Computed values

When Fe2O3 (space group Ia-3) is calculated with PBEsol+DMFT at 600 K with no U on the anions, the DMFT absorption onset (α = 5 μm⁻¹) in the insulating state is 3.3 eV, the α(633 nm) from DMFT is 0.0 per μm, the DMFT reflectance at 633 nm is 11 %, the energy gap of the paramagnetic state in the DFT+DMFT calculation of optical properties is 3.1 eV and the α_sol (200 nm insulator film, DMFT) is 4 %. As measured, it has a band gap of 1.9 eV (β).